Computed values

TaNbCo$_{4}$Al$_{6}$ (I4/mmm), -1% equibiaxial strain in (100)
functional: PET-OMAD-S (machine-learned potential)
energy relative to the unstrained cell: 2.454 meV/atom
mean in-plane stress, positive in tension: -3.111 GPa

wurtzite GaP (P6$_{3}$mc), +1.5% equibiaxial strain in (11-20)
functional: GFN1-xTB (tight binding)
energy relative to the unstrained cell: 4.441 meV/atom
mean in-plane stress, positive in tension: 2.074 GPa